Within r2SCAN meta-GGA, SSeZn2 (P3m1, no. 156) is found to have a largest longitudinal e of 0.12 C/m², a largest longitudinal d of 2.0 pC/N, a largest shear d of 3.5 pC/N, a size of hydrostatic d of 0.4 pC/N, a largest longitudinal g of 25.1 mV m/N and a largest thickness coupling k2 of 0.2 %.